[HSEsol] TiWO4 (P21/c): mean atomic volume = 10.4 Å^3/atom
[DFT-r2SCAN] TiTaNbN3 (P3m1), under 6 GPa: mean atomic volume = 10.1 Å^3/atom
[DFT-HSE06] NbVC (P21/m): mean atomic volume = 12.3 Å^3/atom
[DFT (LDA)] NaLiZnO2 (P3m1): mean atomic volume = 10.2 Å^3/atom
[DFT-HSE06] K3As4OBr2Cl4F7 (P1): mean atomic volume = 27.2 Å^3/atom
[DFT-r2SCAN] LuAg2GaS4 (I-4): mean atomic volume = 23.6 Å^3/atom
[BEEF-vdW] Ta5Rh (Cmmm), +1% axial strain in the [100] direction: mean atomic volume = 17.6 Å^3/atom
[vdW-DF2] Rh5Pt (P4/mmm): mean atomic volume = 15.7 Å^3/atom
[r2SCAN+rVV10] C8H18Cl4N2O4Pt (P21/c): mean atomic volume = 9.6 Å^3/atom
[DFT-r2SCAN] Lu3ZrHgTl3 (P4mm): mean atomic volume = 24.1 Å^3/atom
[DFT-r2SCAN] TiRu6Si5 (Cmmm): mean atomic volume = 12.6 Å^3/atom
[DFT-r2SCAN] La7Sn3C2 (Cmmm): mean atomic volume = 29.0 Å^3/atom
[DFT-PBEsol] CdSn3S3Se (R3m): mean atomic volume = 23.4 Å^3/atom
[DFT-r2SCAN] Ti3ON (R3c): mean atomic volume = 11.1 Å^3/atom
[DFT-PBEsol] ordered MgSn0.5Ge0.5S3 (R3): mean atomic volume = 19.8 Å^3/atom
[DFT-r2SCAN] Cu2NiTi3S8 (R-3m): mean atomic volume = 17.5 Å^3/atom
[DFT-r2SCAN] Cr2MoAg12 (I4/m) (remark: doubtful): mean atomic volume = 17.3 Å^3/atom
[r2SCAN+rVV10] FrAuSe2 (P4/mbm): mean atomic volume = 32.9 Å^3/atom
[DFT-r2SCAN] MnFe5CoGe (P2/m), +2% biaxial strain in the (100) plane: mean atomic volume = 12.3 Å^3/atom
[DFT-r2SCAN] BaCuZnAl (R3m): mean atomic volume = 24.0 Å^3/atom
[DFT-PBEsol] Rh3Ga (I4/mmm): mean atomic volume = 13.7 Å^3/atom
[DFT (LDA)] niobium tetrafluoride (I4/mmm): mean atomic volume = 11.8 Å^3/atom
[r2SCAN+rVV10] TlIn3Br8 (C2/m): mean atomic volume = 36.8 Å^3/atom
[SevenNet-0 (machine-learned potential)] Ta2VCu (P42/mmc): mean atomic volume = 15.9 Å^3/atom